Calculated properties

Crystal; Symmetry; Functional; Result
LiCoF4; I41/amd; DFT-PBE; "volume of the conventional unit cell 309.1 Å³; number of formula units Z 4"
In₈P₆AsSb; Cm; MACE-MPA-0 (machine-learned potential); "volume of the conventional unit cell 897.0 Å³; number of formula units Z 2; volume per atom 28.03 Å³"
Sr₂AlS₃; Pmc2₁; DFT-r2SCAN; "volume of the conventional unit cell 626.4 Å³; number of atoms in the cell 24"
NiCoIr₂O₆; R3; r²SCAN+U; volume of the conventional unit cell (hexagonal axes, 30 atoms) 312.3 Å³
Li₄GeSe₄; Cmcm; DFT-r2SCAN; volume of the conventional unit cell (36 atoms) 789.8 Å³
B₇N₆As; R3m; DFT-HSE06; volume of the conventional unit cell (hexagonal axes, Z = 3) 304.3 Å³
Ca₂SnPbO₆; P4/mmm; DFT-PBEsol; "volume of the conventional unit cell 139.0 Å³; number of atoms in the cell 10"
CdHg₄Se₃Te₂; Cm; SG4; "volume of the conventional unit cell 620.5 Å³; number of atoms in the cell 20; volume per atom 31.03 Å³"
MnAu₇; I4/mmm; DFT-r2SCAN; "volume of the conventional unit cell 277.6 Å³; number of atoms in the cell 16"
Na₃SbS₂Se₂; Fmm2; DFT-r2SCAN; "volume of the conventional unit cell (32 atoms) 802.5 Å³; volume per atom 25.08 Å³"
Au₃SnBiSb; Cmcm; HISS; "volume of the conventional unit cell 576.2 Å³; number of formula units Z 4"
EuPd₂Bi₂; P4/nmm; PBE+U; "volume of the conventional unit cell (Z = 2) 260.2 Å³; volume per atom 26.02 Å³"